Computed values

1. interface of Sr0.5Pb0.5Sn0.5Ti0.5O3 with lead titanate grown on PbTiO3(001): a dielectric-dependent hybrid+SOC (remark: this method failed a lab check: barrier for electrons) conduction band discontinuity ΔE_c (positive if higher in PbTiO3) -1.051 eV
2. Sr3MgPtO6 (R-3c), electrons: r2SCAN+SOC (remark: The electrons are so heavy that they may hop rather than move in bands, which the calculation assumes) S at carrier concentration 1e+18 cm⁻³ and T = 900 K -880 uV/K, S at carrier concentration 1e+19 cm⁻³ and T = 900 K -682 uV/K, S at carrier concentration 1e+20 cm⁻³ and T = 900 K -484 uV/K, S at carrier concentration 1e+21 cm⁻³ and T = 900 K -284 uV/K
3. monoclinic Rb2BaSrBr6 (P21/c): r2SCAN+rVV10 V/N 39 Å³ per atom
4. orthorhombic Sr6AgIn5 (Cmmm): r2SCAN stiffness coefficient c44 26.1 GPa, stiffness coefficient c55 29.4 GPa, stiffness coefficient c66 6.2 GPa
5. hexagonal BaAuAs (P63/mmc): r2SCAN+rVV10 lightness (L*) 73, a* (CIELAB colour) -6, b* 7, chroma in the CIE L*a*b* colour space 9
6. zircon-type HfSiO4, V_Hf defect: r2SCAN (remark: the host may rearrange around v_Hf(+1)) (+1/0) thermodynamic transition level above the valence band edge 0.23 eV
7. orthorhombic RbCeBr3 (Pnma): r2SCAN+U saturation magnetization 0.13 T
8. trigonal BaSnTeO6 (P312), for T = 600 K: r2SCAN lattice contribution to the thermal conductivity along a within one grain of size 100 nm 3.3 W/m-K, lattice thermal conductivity along the b axis within a single 100 nm grain 3.3 W/m-K, c-axis lattice thermal conductivity of a single 100 nm grain 1.5 W/m-K